First-principles data

We ran r2SCAN on KBePO4 (Pna21) (at 300 K) and found that its constant-volume heat capacity is 2.11 MJ/(m³ K).
We ran r2SCAN on Na3Sc(BO3)2 (P21/c) (at 300 K) and found that its constant-volume heat capacity is 2.64 MJ/(m³ K).
We ran r2SCAN+rVV10 on monoclinic Sn$_{2}$O$_{3}$ (No. 12) (T/K = 600) and found that its constant-volume heat capacity is 2.48 MJ/(m³ K) and its cubic force at classical thermal amplitudes (% of harmonic) is 22.